Ir2MnSn in I4/mmm | r²SCAN | unit cell volume: 123.5 Å³ | number of formula units Z: 2
Ag6CuNiIn4 in Cm | HSE | unit cell volume (24 atoms): 432.2 Å³ | volume per atom: 18.01 Å³
Pb4GeSn3 in P2 | HSE | unit cell volume: 293.2 Å³ | number of formula units Z: 1
CsNaO8I2 in R-3m | revPBE+D3(BJ) | unit cell volume (hexagonal axes): 698.4 Å³ | number of formula units Z: 3
Au2CuSn3 in R-3c | r²SCAN | unit cell volume (hexagonal axes): 778.5 Å³ | number of atoms in the cell: 36
LiFePO4 in P4/n | r²SCAN+U+rVV10 | unit cell volume (Z = 2): 192.6 Å³
TlO4Cl in F-43m | MACE-MPA-0 (machine-learned potential) | unit cell volume: 461.3 Å³ | number of atoms in the cell: 24
BaIrP in Cmce | r²SCAN | unit cell volume: 595.0 Å³ | number of atoms in the cell: 24
K2Ra2BaO4 in R-3m | r²SCAN | unit cell volume (hexagonal axes): 602.1 Å³ | number of atoms in the cell: 27
DyNiIn in P-62m | r²SCAN | unit cell volume: 178.0 Å³ | number of atoms in the cell: 9 | volume per atom: 19.78 Å³
Ge2SiC in R3m | r²SCAN+SOC | unit cell volume (hexagonal axes): 387.9 Å³ | number of atoms in the cell: 24 | volume per atom: 16.16 Å³
CuInGaTe4 in P222 | SevenNet-0 (machine-learned potential) (remark: doubtful: it relaxed to a cell whose proportions differ from the given one's by over 8%) | unit cell volume: 225.7 Å³ | number of atoms in the cell: 7
Fe3RhN in Pm-3m | GGA-PBE (remark: doubtful) | unit cell volume (5 atoms): 57.23 Å³
WAl in P-6m2 | SG4 | unit cell volume (2 atoms): 30.62 Å³
CuAu-ordered GaAlN2 in P-4m2 | r²SCAN | unit cell volume: 43.64 Å³ | number of atoms in the cell: 4
antifluorite Na2Se | r²SCAN | unit cell volume: 311.8 Å³ | number of formula units Z: 4
Cu2MnTiO6 in P21/m | r²SCAN+U | unit cell volume: 417.6 Å³ | number of formula units Z: 4
CsK2GaSb2 in Ibam | r²SCAN+rVV10 | unit cell volume (Z = 4): 952.3 Å³
In2GaAlP4 in R3m | PET-OMAD-S+D3(BJ) (machine-learned potential) | unit cell volume (hexagonal axes): 531.8 Å³ | number of atoms in the cell: 24 | volume per atom: 22.16 Å³
covellite CuS in P63/mmc | r²SCAN | unit cell volume (Z = 6): 201.2 Å³
CrIr in P4/mmm | vdW-DF3-opt1 | unit cell volume: 25.71 Å³ | number of atoms in the cell: 2
AgTaO3 in R-3c | SevenNet-l3i5 (machine-learned potential) | unit cell volume (hexagonal axes, 30 atoms): 375.0 Å³
WMo2VS8 in Pmm2 | rev-vdW-DF2 | unit cell volume (12 atoms): 211.5 Å³ | volume per atom: 17.63 Å³
CdSn7Nb8O28 in C2 | r²SCANh | unit cell volume (Z = 2): 1251 Å³ | volume per atom: 14.22 Å³